DFT results

r²SCAN with HSE06 band edges predicts that C vacancy in Sr3Co(CN)3 (P63/m) has a donor level (0/1+) above Ev of 0.48 eV, a donor level (0/1+) below Ec of 1.21 eV, an acceptor level (1−/0) above Ev of 0.84 eV, an acceptor level (1−/0) below Ec of 0.85 eV, a double acceptor level (2−/1−) above Ev of 1.52 eV and a double acceptor level (2−/1−) below Ec of 0.17 eV.
HSE06+SOC gives hole transport in As2Se2Te (No. 160) a Seebeck coefficient at 300 K and a carrier concentration of 1e+18 cm⁻³ of 552 uV/K, a Seebeck coefficient at 300 K and a carrier concentration of 1e+19 cm⁻³ of 356 uV/K, a Seebeck coefficient at 300 K and a carrier concentration of 1e+20 cm⁻³ of 178 uV/K and a Seebeck coefficient at 300 K and a carrier concentration of 1e+21 cm⁻³ of 56 uV/K.
r²SCAN+U predicts that GdFeO3-type O3TmV(1 2 1) (top layer 2 O, then 2 O and O) has a surface energy per unit area of 1.52 J/m2.
r2SCAN meta-GGA predicts that CsS3Se2Ta3Te (No. 38) has a density of 6.15 g cm⁻³, an E_compound − E_competing phases of 19 meV/atom, an atomization energy per atom of 5.22 eV atom⁻¹ and a N(EF) of 0.51 per eV per atom.
r²SCAN+rVV10 gives C2H12F6N2O6P2U2 (No. 2) a Bader partial charge averaged over N sites of -1.13 e, a Bader partial charge averaged over H sites of 0.19 e, a Bader partial charge averaged over U sites of 2.85 e, a Bader partial charge averaged over C sites of 0.30 e, a Bader partial charge averaged over P sites of 3.67 e and a Bader partial charge averaged over O sites of -1.51 e.
r2SCAN meta-GGA predicts that La2FeGe2 (C2/m) has a largest sphere-integrated spin magnetic moment of 2.87 Bohr magnetons.
r2SCAN meta-GGA predicts that CrCuS4Zr (No. 10) has a magnitude of CQ(Cr) of 4.76 MHz, a highest nuclear quadrupole resonance frequency of chromium of 2.63 MHz, an EFG tensor eigenvalue Vzz for Zr of -2.64 ×10²¹ V/m², an EFG asymmetry (Zr) of 0.07, a magnitude of CQ(Zr) of 11.2 MHz and a highest nuclear quadrupole resonance frequency of zirconium of 3.36 MHz.
r²SCAN with HSE06 band edges predicts that a H interstitial defect (H_i) in wurtzstannite Cu2GeHgS4 (defect formation energy minimized over growth conditions) has an E_f(q = +1, EF = E_VBM) of 0.96 eV and an E_f(q = -1, EF = E_VBM) of 2.97 eV.
r2SCAN meta-GGA predicts that C3In3Ta4Y2 (No. 15) has a density of states at the Fermi level with spin-orbit coupling of 0.40 per eV per atom.
HSE06 hybrid DFT gives Li2TlGaSe4 (I-42m) (+4.5% shear strain between [001] and [110]) a calculated direct band gap of 1.541 eV, a directional harmonic mean hole mass ⟨1/mh*⟩⁻¹ of 0.414 m0, an E_strain of 3.049 meV/atom and a tangential stress of 0.868 GPa.
r2SCAN meta-GGA predicts that GeO3Rb2 (No. 14) has a calculated smallest direct gap of 3.77 eV.
r2SCAN meta-GGA predicts that CrGe3La (No. 194) has a mean linear expansion coefficient α at 1000 K of 16.2 ppm/K.